formula & space group & system & method & remark & result \\
\hline
monoclinic hafnia & P2$_1$/c & Ca$_{\mathrm{Hf}}$–Mg$_{\mathrm{Hf}}$ complex & HSE & the host may rearrange around Ca_Hf–Mg_Hf(0) & metastable (0/−) acceptor level above the valence band 1.42 eV; metastable (0/−) acceptor level below the conduction band 4.27 eV \\
β-gallium(III) oxide & - & Ca$_{\mathrm{Ga}}$–v$_{\mathrm{Ga}}$ complex & HSE & Ca_Ga–v_Ga(-3) may not be converged; Ca_Ga–v_Ga can rearrange into a lower defect & metastable (2−/3−) triple acceptor level above the valence band 2.42 eV; metastable (2−/3−) triple acceptor level below the conduction band 1.77 eV \\
bixbyite indium(III) oxide & Ia$\bar{3}$ & Si$_{\mathrm{In}}$–v$_{\mathrm{In}}$ complex & HSE & - & metastable (0/−) acceptor level above the valence band 2.25 eV; metastable (0/−) acceptor level below the conduction band 0.35 eV; metastable (−/2−) double acceptor level above the valence band 1.57 eV; metastable (−/2−) double acceptor level below the conduction band 1.03 eV \\
zinc blende aluminum arsenide & F$\bar{4}$3m & v$_{\mathrm{Al}}$–v$_{\mathrm{As}}$ complex & r²SCAN & - & metastable (0/−) acceptor level above the valence band 0.99 eV; metastable (−/2−) double acceptor level above the valence band 0.88 eV \\
diamond-cubic Ge & Fd-3m & Sn on Ge's site next to interstitial H & HSE & - & metastable (+/0) donor level above the valence band 0.56 eV; metastable (+/0) donor level below the conduction band 0.18 eV; metastable (0/−) acceptor level above the valence band 0.25 eV; metastable (0/−) acceptor level below the conduction band 0.50 eV \\
m-zirconium dioxide & - & Al$_{\mathrm{Zr}}$–C$_{\mathrm{O}}$ complex & HSE & the host may rearrange around Al_Zr–C_O(+5); Al_Zr–C_O(+5) may not be converged & metastable (5+/4+) transition level above the valence band 3.24 eV; metastable (5+/4+) transition level below the conduction band 1.97 eV \\
hafnon (hafnium silicate) & - & B$_{\mathrm{Si}}$–P$_{\mathrm{Si}}$ complex & HSE & some electrons of B_Si–P_Si(-4) may be the host's own; B_Si–P_Si(-4) may not be converged & metastable (3−/4−) transition level above the valence band 5.92 eV; metastable (3−/4−) transition level below the conduction band 1.32 eV \\
cubic boron nitride & - & S$_{\mathrm{N}}$–H$_{\mathrm{i}}$ complex & HSE & S_N–H_i(+2) is lower with its parts further apart & metastable (2+/+) double donor level above the valence band 2.67 eV; metastable (2+/+) double donor level below the conduction band 3.12 eV \\
low quartz (silica) & - & v$_{\mathrm{O}}$–v$_{\mathrm{O}}$ complex & HSE & - & metastable (+/0) donor level above the valence band 2.07 eV; metastable (+/0) donor level below the conduction band 5.71 eV \\
C (carbon) & Fd$\bar{3}$m & P$_{\mathrm{C}}$–Sn$_{\mathrm{C}}$ complex & HSE & - & metastable (+/0) donor level above the valence band 4.24 eV; metastable (+/0) donor level below the conduction band 1.07 eV \\
ZB indium phosphide & - & N$_{\mathrm{P}}$–v$_{\mathrm{In}}$ complex & HSE & N_P–v_In can rearrange into a lower defect & metastable (−/2−) double acceptor level above the valence band 0.67 eV; metastable (−/2−) double acceptor level below the conduction band 0.68 eV \\